DFT results

1. triclinic TiCuPS5 [P-1]: HSE06+D3 magnetic moment per atom 0.0 Bohr magnetons per atom